Computed values

Within HSE06 + spin-orbit coupling, the Cd0.5625Hg0.4375Se/In0.875Al0.125As0.6875P0.3125 interface grown on GaSb(110) is found to have a valence band discontinuity ΔEv (positive if higher in the first layer) of -0.345 eV, a computed bandgap of the first layer of 0.612 eV and a computed bandgap of the second layer of 0.539 eV.